Simulation summary

Q: What does r2SCAN and HSE06 give for tetragonal GdCuOSe [P4/nmm]?
A: The strongest infrared line is 345 cm-1, the strongest infrared line's intensity is 1326 km/mol, the total infrared intensity is 2489 km/mol and the highest polar longitudinal frequency is 567 cm-1.

Task: estimate the r2SCAN+U+rVV10 result for trigonal CsSrVBr₆ [P312].
Answer: site moments (V) 1.86 μB